According to GGA-PBEsol, ordered ZnS0.5Te0.5 in P-4m2 (-1.5% biaxial strain parallel to (001)) has a transverse speed of sound in a polycrystal of 2.297 km/s and an elastic Debye temperature of 269.0 K.